Calculated properties

HSE06 gives O on Te's site in Y2O2Te (I4/mmm) a trap level E_t − E_v (2+/0) of 0.29 eV and a trap depth E_c − E_t (2+/0) of 1.36 eV.